CsK2BO3 in #59 was studied in r2SCAN, where its 5p orbital population per Cs atom (occupied states) equals 5.9, its band center ε_5p − E_VBM of occupied Cs states equals -8.33 eV, its 3p orbital population per K atom (occupied states) equals 5.9, its band center ε_3p − E_VBM of occupied K states equals -13.04 eV, its 2p orbital population per B atom (occupied states) equals 1.1 and its band center ε_2p − E_VBM of occupied B states equals -3.71 eV. the radium bismuth niobium oxide Ra2BiNbO6 in #148 was studied in r2SCAN, where its pressure derivative of the band gap equals -25.1 meV/GPa, its theoretical change in band gap per unit volumetric strain equals 3.33 eV, its theoretical logarithmic volume derivative of the minimum direct bandgap equals 3.29 eV and its modulus of hydrostatic compression equals 133 GPa. intermetallic Ag8In in #139 was studied in PET-OMAD-S (machine-learned potential), where its lowest optical phonon frequency at Γ (imaginary shown as negative) equals 90.87 cm⁻¹. The point defect N_{O} in ordered Mg0.25Cd0.75O in #215 was studied in r2SCAN with HSE06 band edges, where its (0/+) charge transition level above the VBM equals 0.94 eV and its donor ionization energy (0/+) equals 0.89 eV. spinel CuFeRh4S8 was studied in r2SCAN+SOC, where its Rh orbital moment for magnetization along [1 −1 1] equals 0.003 Bohr magnetons and its Rh orbital moment for magnetization along [110] equals 0.001 Bohr magnetons. Positive charge carriers (holes) in disodium selenate (Na2SeO4) in #70 was studied in HSE06+SOC (remark: The holes are so heavy that they may hop rather than move in bands, which the calculation assumes), where its peak relaxation-time-normalized power factor at 300 K equals 14 ×10¹⁰ W/(m K² s), its peak relaxation-time-normalized power factor at 600 K equals 16 ×10¹⁰ W/(m K² s) and its peak relaxation-time-normalized power factor at 900 K equals 16 ×10¹⁰ W/(m K² s). the zirconium manganese silicide Zr4Mn4Si7 in #139 was studied in r2SCAN, where its theoretical bandgap equals 0.0 eV. Within r2SCAN+rVV10, I41md NbAs(001) on F-43m InP(110) is found to have a smallest cross-interface atomic separation of 2.53 angstrom. Nd2Ti2O5S2 in #139 was studied in r2SCAN, where its ε_∞ equals 6.20, its vibrational part of the static dielectric constant equals 79.7, its index of refraction (n) equals 2.49, its linear birefringence equals 0.006, its reflectance R (hν < E_g) equals 0.182 and its electronic polarizability equals 26.1 Å³ per formula unit. Within r2SCAN, In0.47Zn0.3W0.14Sn0.09O1.6 glass (remark: a learned potential made the glass) is found to have a total dielectric constant (electronic + ionic) of 17.240. Within r2SCAN+rVV10, trigonal CaCd2Sb2 (10-11) covered by rhombohedral LiTaO3 (11-20) is found to have a smallest cross-interface atomic separation of 2.24 angstrom. Within r2SCAN, Ti4CNS2 in #164 is found to have a formation energy from the elements of -1.6 eV atom⁻¹. Within r2SCAN, ordered TcAs1.5P2.5 in #1 is found to have a lowest optical phonon frequency at Γ (imaginary shown as negative) of 125.3 cm⁻¹. Within r2SCAN, the (0001) intermetallic Li3LaPt2 surface in #191 is found to have a surface energy γ of 0.8 J m⁻². Within r2SCAN, intermetallic Sr2Pt3Zn4Ga in #115 is found to have a DOS at E_F with SOC of 0.42 per eV per atom. Within r2SCAN, intermetallic Ta2PdAl3 in #194 is found to have a formation energy from the elements of -0.6 eV atom⁻¹.